K2LaBiTe4 [P2/m] was studied in HSE, where its cell volume V equals 306.1 Å³ and its number of formula units Z equals 1. orthorhombic ordered Rb0.75K0.25I [Cmmm] was studied in SCAN+rVV10, where its volume of the unit cell equals 758.5 Å³ and its number of atoms in the cell equals 16. Within r²SCAN, cubic Cu2ZrGa [Fm-3m] is found to have a volume of the conventional unit cell of 236.0 Å³ and a number of atoms in the cell of 16. monoclinic Ca3NbVO8 [Cm] was studied in GGA-PBEsol, where its cell volume (26 atoms) equals 356.5 Å³.